Zr3PdPt2Zn3In3 [Imm2, No. 44], external pressure of 10 GPa by r²SCAN => longest Zn–X distance (X = first-shell neighbor) 3.285 Å, change in cell volume -6.173 %